DFT results

BaSrCuAl (space group R3m, no. 160); r2SCAN+rVV10; unscreened Drude ħω_p: 2.78 eV; minimum unscreened plasma energy over polarizations: 1.81 eV; first (lowest) plasmon energy: 8.38 eV; plasmonic figure of merit −ε′/ε″ at 633 nm: 1.2; solar absorptance of an opaque sample: 35 %; VLT (10 nm film): 53 %
Ba2Pt6SbP (space group C2/m, no. 12); DFT-r2SCAN; unscreened Drude ħω_p: 3.55 eV; minimum unscreened plasma energy over polarizations: 3.34 eV; first (lowest) plasmon energy: 11.57 eV; plasmonic figure of merit −ε′/ε″ at 633 nm: 0.00; solar absorptance of an opaque sample: 45 %; VLT (10 nm film): 27 %
Ca2MgAu4Sn3 (space group P-4m2, no. 115); DFT-r2SCAN; unscreened Drude ħω_p: 5.03 eV; minimum unscreened plasma energy over polarizations: 4.87 eV; first (lowest) plasmon energy: 11.65 eV; plasmonic figure of merit −ε′/ε″ at 633 nm: 0.16; solar absorptance of an opaque sample: 39 %; VLT (10 nm film): 32 %
Y3PtIn3Sn2 (space group P-62m, no. 189); DFT-r2SCAN; unscreened Drude ħω_p: 3.47 eV; minimum unscreened plasma energy over polarizations: 3.04 eV; first (lowest) plasmon energy: 13.12 eV; solar absorptance of an opaque sample: 48 %; VLT (10 nm film): 19 %; spectral width of the hyperbolic regime: 0.00 eV